DFT results

Formula, Symmetry, Functional, Remark, Result
BaTaCoO6, P312, DFT-LDA, another spin order may be lower, net moment 2.00 μB/formula unit
NaPbScS3, Imm2, r2SCAN meta-GGA, -, magnetic moment 0.00 μB per formula unit
Y3IrO7, Cmcm, r2SCAN+rVV10, other calculations of this phase find no net moment, net magnetic moment 2.00 μB/formula unit
Cu2SnS4, R-3m, DFT (PBE), -, magnetic moment 0.00 μB per formula unit
Cs2Mn4Se3S, Amm2, optB86b-vdW, not the ground state, net moment 5.37 μB/formula unit
Fr2RhF5, P4/mmm, r2SCAN+D3(BJ), -, magnetic moment 0.00 μB/formula unit
CoGa2, P4/mmm, r2SCAN meta-GGA, -, total spin moment 0.00 μB per formula unit
Hg2CuTi-type Mn2CoGe, -, r2SCAN meta-GGA, "doubtful: the run may have ended in a false, metastable or unconverged electronic or spin state", magnetic moment 8.96 μB per formula unit
CaZrGeO5, C2/c, HSE06+D3, -, total spin moment per formula unit 0.00 μB
EuRu2CP, Cmcm, PBE+U, -, magnetic moment 0.00 μB/formula unit
ZrO(SeO3), P21/m, r2SCAN+D4, -, magnetic moment per formula unit 0.00 μB
kesterite Cu2ZnSiS4, I-4, HSE06 hybrid DFT, -, total magnetic moment 0.00 μB/formula unit
Mn2N, Pnnm, r2SCAN+rVV10, another spin order may be lower, net moment per formula unit 4.98 μB
Fe6N, P-31m, HSE06 hybrid DFT, another spin order may be lower, total spin moment 17.82 μB/formula unit
MgNiO2, P4/mmm, DFT (PBEsol), -, net moment 0.31 μB/formula unit
NaErTe2, R-3m, optB86b-vdW, 4f moments left out, total spin moment 0.00 μB per formula unit
Hg5As2I4, Cc, r2SCAN+rVV10, -, total magnetic moment 0.00 μB per formula unit
Rb2GaPuCl6, P21/c, r2SCAN+U, -, net moment per formula unit 5.0 μB
Th2RhAu, P21/m, r2SCAN meta-GGA, -, net moment m per formula unit 0.00 Bohr magnetons
LiBiCu2O4, P4/nmm, r2SCAN+U, -, total spin moment per formula unit 0.00 μB
Mg5V4O9, P-31m, r2SCAN meta-GGA, -, total magnetic moment 0.00 μB per formula unit
BaMnFeS4, C2/m, r2SCAN meta-GGA, the magnetic order is undecided, net magnetic moment 0.00 μB/formula unit
DyNiPt3Al5, P3m1, r2SCAN meta-GGA, 4f moments left out, total spin moment 0.00 μB/formula unit
Lu2O2S, P-3m1, r2SCAN meta-GGA, -, total spin moment 0.00 μB/formula unit
LiMgI3, R-3, r2SCAN+rVV10, -, magnetic moment 0.00 μB per formula unit
Ga7Te10, R32, r2SCAN+rVV10, -, total spin moment 0.00 μB per formula unit
SrV4O9, P4/n, r2SCAN+U, -, total magnetic moment 0.00 μB per formula unit
FePd3, R-3m, MS-PBEl, -, total magnetic moment 4.06 μB per formula unit
FeSnF6, R-3, r2SCAN meta-GGA, other calculations of this phase find no net moment, total spin moment per formula unit 4.00 μB
Y5S2, C2/c, r2SCAN meta-GGA, -, net moment 0.00 μB/formula unit
Ba3PdBi2, Pnma, r2SCAN+rVV10, -, net magnetic moment 0.00 μB per formula unit
CuGa3P2Se2, P-4m2, r2SCAN+rVV10, -, magnetic moment 0.00 μB/formula unit